Computed values

PW91 run on BAs (space group Fm-3m) finished: unit cell volume = 101.2 Å³, number of atoms in the cell = 8
CAM-B3LYP run on Ru3As7P5 (space group P1) finished: unit cell volume (Z = 1) = 265.9 Å³
DFT-r2SCAN run on ZrCoAs (space group F-43m) finished: unit cell volume = 195.5 Å³, number of atoms in the cell = 12, volume per atom = 16.29 Å³
PET-MAD-S 1.6 (machine-learned potential) run on pyrite-type PtN2 finished: unit cell volume (12 atoms) = 112.4 Å³, volume per atom = 9.364 Å³
DFT-r2SCAN run on LaPdF7 (space group P21/c) finished: unit cell volume (Z = 4) = 556.6 Å³
r2SCAN+rVV10 run on K2AgAsSe4 (space group Fddd) finished: unit cell volume = 1860 Å³, number of formula units Z = 8, volume per atom = 29.06 Å³
DFT-r2SCAN run on Pb8Bi (space group I4/mmm) finished: unit cell volume (18 atoms) = 563.9 Å³
DFT-r2SCAN run on SrCaLa2Co (space group P4/mmm) finished: unit cell volume (5 atoms) = 177.9 Å³